{"compound": "YBi2", "space_group": "Pnma", "method": "r2SCAN+rVV10", "formation energy [eV/atom]": -0.68}
{"compound": "SrYAuTe3", "space_group": "P21/m", "method": "r2SCAN+rVV10", "remark": "without LO-TO splitting", "highest zone-center phonon [cm-1]": 184}